compound	space group	case	theory	remark	result
tetragonal BiAc₂HO	I4̄m2	-	r²SCAN	-	oxygen electric field gradient (V_zz) -0.37 ×10²¹ V/m²; oxygen electric field gradient (EFG) asymmetry parameter 0.00; absolute value of eQV_zz/h at the oxygen nucleus 0.230 MHz; highest zero-field quadrupole resonance frequency of the O nuclei 0.069 MHz; hydrogen electric field gradient (V_zz) -0.05 ×10²¹ V/m²; hydrogen electric field gradient (EFG) asymmetry parameter 0.00
orthorhombic In₉Au₄Tb₁₁	Cmmm	-	r²SCAN	4f moments left out	magnetization M 0.00 μB/atom
tetragonal ZnRh₃Mo₂	P4/mmm	-	r²SCAN	-	formation energy per atom -0.29 eV per atom
monoclinic Zr₄FeS₈	C2/m	-	r²SCAN	-	mean atoms-in-molecules (AIM) basin volume for Fe 11.3 Å3; mean atoms-in-molecules (AIM) basin volume for Zr 12.6 Å3; mean atoms-in-molecules (AIM) basin volume for S 26.0 Å3
monoclinic Pt₃IrB₂	C2/m	-	r²SCAN	-	V/N 12.9 Å³/atom
tetragonal Al₂Zn₂La	I4/mmm	-	r²SCAN	-	lanthanum electric field gradient (V_zz) 4.50 ×10²¹ V/m²; lanthanum electric field gradient (EFG) asymmetry parameter 0.00; absolute value of eQV_zz/h at the lanthanum nucleus 22.4 MHz; highest zero-field quadrupole resonance frequency of the La nuclei 4.80 MHz; zinc electric field gradient (V_zz) -3.75 ×10²¹ V/m²; zinc electric field gradient (EFG) asymmetry parameter 0.00
orthorhombic Pt₆Ir₂WNb₃	Pmm2	-	r²SCAN	-	bulk modulus B_0 285 GPa
hexagonal ordered Sc₅As₁.₅P₁.₅	P6̄2m	-	r²SCAN	-	orbital-resolved DOS at E_F for Sc 3d (eV⁻¹ per Sc atom) 0.94; orbital-resolved DOS at E_F for As 4s (eV⁻¹ per As atom) 0.005; orbital-resolved DOS at E_F for As 4p (eV⁻¹ per As atom) 0.062; orbital-resolved DOS at E_F for P 3p (eV⁻¹ per P atom) 0.061
Fe3IrPt2	P4/mmm	-	r²SCAN	-	magnetization M 0.00 μB/atom
tetragonal In₂Rh₄MgY	P4/mmm	-	r²SCAN	-	yttrium electric field gradient (V_zz) 0.52 ×10²¹ V/m²; yttrium electric field gradient (EFG) asymmetry parameter 0.00; magnesium electric field gradient (V_zz) 0.09 ×10²¹ V/m²; magnesium electric field gradient (EFG) asymmetry parameter 0.00; absolute value of eQV_zz/h at the magnesium nucleus 0.441 MHz; highest zero-field quadrupole resonance frequency of the Mg nuclei 0.132 MHz
triclinic PtTeCl₂	P1̄	-	r2SCAN + spin-orbit coupling	-	energy separation of the spin-split valence bands 0.00 meV; spin-splitting parameter α of the valence band 0.00 eV Å; CB spin splitting 0.00 meV; conduction-band spin-splitting coefficient α 0.00 eV Å
SnHPO3	Cc	electrons	HSE06 + spin-orbit coupling	-	thermoelectric power at room temperature and a carrier density of 1e+18 cm⁻³ -655 uV/K; thermoelectric power at room temperature and a carrier density of 1e+19 cm⁻³ -458 uV/K; thermoelectric power at room temperature and a carrier density of 1e+20 cm⁻³ -267 uV/K; thermoelectric power at room temperature and a carrier density of 1e+21 cm⁻³ -109 uV/K
orthorhombic Cu₃Sn (001) deposited on tetragonal germanium dioxide (101)	-	-	r2SCAN+rVV10	-	shortest film–substrate distance 2.04 angstrom; interface dipole barrier -1.09 eV
AcZnGeI	R-3m	-	HSE	-	computed min. direct gap 0.98 eV; computed band gap including spin-orbit coupling 0.81 eV; computed direct gap E_g,dir with spin-orbit coupling included 0.93 eV
triclinic CuBi₂S₃	P1̄	-	r2SCAN+rVV10	-	electron effective mass at 10° from the b axis 0.32 m₀; electron effective mass at 17° from the normal to the bc plane 0.79 m₀; electron effective mass at 9° from c* 5.9 m₀
tetragonal InBN₂	P4̄m2	(110) plane strained biaxially by -1.5%	TPSSh	-	computed energy band gap 1.51 eV
orthorhombic Sn₄Ag₄Y₃	Immm	-	r²SCAN	-	reflectance at a wavelength of 450 nm 50 %; reflectance at a wavelength of 550 nm 49 %; reflectance at a wavelength of 633 nm 49 %; reflectance at a wavelength of 650 nm 49 %
monoclinic Al₂Zn₇Ag₂	C2/m	-	r²SCAN	-	avg. Bader charge (Ag) -0.63 e; avg. Bader charge (Zn) -0.10 e; avg. Bader charge (Al) 0.97 e
monoclinic AlNi₈Ge₂	C2/m	-	r²SCAN	-	orbital-resolved DOS at E_F for Ni 3d (eV⁻¹ per Ni atom) 0.81; orbital-resolved DOS at E_F for Al 3p (eV⁻¹ per Al atom) 0.23; orbital-resolved DOS at E_F for Ge 4s (eV⁻¹ per Ge atom) 0.091; orbital-resolved DOS at E_F for Ge 4p (eV⁻¹ per Ge atom) 0.30
rhombohedral ZnO	R3m	hole-type charge carriers	r2SCAN + spin-orbit coupling	The undoped crystal's own electrons and holes change the coefficient by 10 μV/K or more up to 10¹⁸ per cm³ at 900 K, and the second set's often at heavier doping and lower temperature too. Those values hang on the gap, and on giving electrons and holes the same relaxation time. r2SCAN usually makes a gap too narrow. HSE06 gives these bands a gap of 2.47 eV	thermoelectric power at 600 K and a carrier density of 1e+18 cm⁻³ 744 uV/K; thermoelectric power at 600 K and a carrier density of 1e+19 cm⁻³ 546 uV/K; thermoelectric power at 600 K and a carrier density of 1e+20 cm⁻³ 350 uV/K; thermoelectric power at 600 K and a carrier density of 1e+21 cm⁻³ 169 uV/K
tetragonal NbNa₂FrSe₄	I4̄2m	-	r2SCAN+rVV10	-	francium electric field gradient (V_zz) -5.30 ×10²¹ V/m²; francium electric field gradient (EFG) asymmetry parameter 0.00; sodium electric field gradient (V_zz) 1.18 ×10²¹ V/m²; sodium electric field gradient (EFG) asymmetry parameter 0.00; absolute value of eQV_zz/h at the sodium nucleus 2.96 MHz; highest zero-field quadrupole resonance frequency of the Na nuclei 1.48 MHz
tetragonal Rh₂FeS₄	I4₁/amd	bromine-for-sulfur substitution, 1 in every 16 substituted	GGA-PBEsol	doubtful	DOS near E_F (about ±0.4 eV) 0.543 states/eV per atom; net spin magnetization integrated over the cell 0.059 μ_B; largest single-site spin moment (m_max) 1.299 μ_B
MgCo2	Fd-3m	-	r²SCAN	-	V/N 13.2 Å³/atom
orthorhombic In₅As₃SO₂	Pmm2	+1.6% strain applied along the [100] axis	GGA-PBEsol	-	energy relative to the unstrained structure 1.444 meV atom⁻¹; uniaxial stress (+ tensile, − compressive) 1.107 GPa